First-principles data

tetragonal CuMgO2 (space group I41/amd), at 300 K by r2SCAN → κL ∥ a (within one 100 nm grain) 13 W/mK, b-axis lattice thermal conductivity of a single 100 nm grain 13 W/mK, lattice thermal conductivity κL of an individual 100 nm crystallite along the c axis 3.5 W/mK
monoclinic La5Sn (space group C2/m) by r2SCAN → La–La nearest-neighbor distance 3.32 angstrom, distance between the nearest lanthanum and tin atoms 3.47 angstrom
orthorhombic Pd3S (space group Cmcm) by r2SCAN → resistivity at 300 K with current parallel to a 18 μΩ-cm, electrical resistivity along the b axis at 300 K 49 μΩ-cm, resistivity parallel to c at 300 K 40 μΩ-cm
rhombohedral SrSnS2 (space group R-3m) by r2SCAN → ρ 4.234 g/cc, average distance from each atom to its closest neighbor 2.975 angstrom, unit cell dimension a 4.215 angstrom, cell parameter along the c axis 20.68 angstrom, average distance from the Sn site to its 6 nearest neighbors 2.968 angstrom